First-principles data

hybrid DFT (HSE06) run on LaScB2O6 in R-3 finished: volume of the unit cell (hexagonal axes, Z = 3) = 354.0 Å³
DFT (r2SCAN) run on Rh3Cr in P63/mmc finished: volume of the unit cell (8 atoms) = 109.0 Å³
DFT (r2SCAN) run on Tl2Sc6B in P-3m1 finished: volume of the unit cell (9 atoms) = 194.8 Å³, volume per atom = 21.65 Å³
DFT (r2SCAN) run on zircon-type VScO4 in I41/amd finished: volume of the unit cell (24 atoms) = 281.0 Å³